Calculated properties

Q: What does r2SCAN meta-GGA give for Au4Zn2In (Cmcm)?
A: The orbital-resolved DOS at EF for Au 5d (eV⁻¹ per Au atom) is 0.070, the orbital-resolved DOS at EF for Zn 3d (eV⁻¹ per Zn atom) is 0.006, the orbital-resolved DOS at EF for In 5s (eV⁻¹ per In atom) is 0.11 and the orbital-resolved DOS at EF for In 5p (eV⁻¹ per In atom) is 0.38.

Task: estimate the r2SCAN meta-GGA result for Ti2Rh3Zn (P4/mmm).
Answer: ρλ along the worst axis 69.0 ×10⁻¹⁶ Ω m²

Task: estimate the r2SCAN+rVV10 result for monoclinic Sr₂NCl₃ (C2/m, #12).
Answer: ΔE_hull 85 meV per atom, cohesive energy 4.40 eV atom⁻¹ and crystal density 3.44 g/cm3

Q: What does r2SCAN+rVV10 give for Pb2Br3F (C2/m)?
A: The effective mass of electrons at an angle of 4° to the crystallographic a axis is 0.38 m0, the me*[010] is 0.79 m0 and the electron effective mass along a direction 4° from the reciprocal axis c* is 2.0 m0.

Q: What does r2SCAN meta-GGA give for orthorhombic YPd₅Sn₂ (Immm, #71)?
A: The real part of the dielectric function at 633 nm is 0.31 and the optical dielectric constant (imaginary part, 633 nm) is 17.

Task: estimate the r2SCAN meta-GGA result for the (101) tetragonal Ba₂SrRuO₆ surface (I4/m, #87) (terminated by half a plane of Sr, with O beneath).
Answer: surface energy σ 0.96 J/m2

Q: What does r2SCAN meta-GGA give for orthorhombic Hf₂Sn (Pnma, #62)?
A: The modulus of rigidity is 57 GPa and the Young modulus is 148 GPa.

Task: estimate the r2SCAN+rVV10 result for C14H11Br2N (P21).
Answer: ΔE_hull 201 meV per atom, cohesive energy 5.06 eV atom⁻¹ and crystal density 1.98 g/cm3

Q: What does r2SCAN+rVV10 give for C6H8N10O10 (P-1)?
A: The formation enthalpy is -0.23 eV atom⁻¹.

Task: estimate the r2SCAN+rVV10 result for orthorhombic ordered InAs₀.₇₅P₀.₂₅ (Pmm2, #25).
Answer: rms displacement of P along the a axis at 298 K 0.098 angstrom, u_rms(P) along b at 298 K 0.100 angstrom and r.m.s. amplitude of thermal vibration of P along the c-axis at T = 298 K 0.102 angstrom

Q: What does PET-OMat-S+D3(BJ) (machine-learned potential) give for triclinic C₃Se₈ (P1̄, #2)?
A: The atomic volume is 22.5 Å³/atom.

Task: estimate the r2SCAN+rVV10 result for the (101̄1) rhombohedral thallium bismuth telluride surface (R3̄m, #166) (terminated by half a plane of Bi, with Te beneath).
Answer: Δz of surface Bi (positive away from the slab center) -0.44 angstrom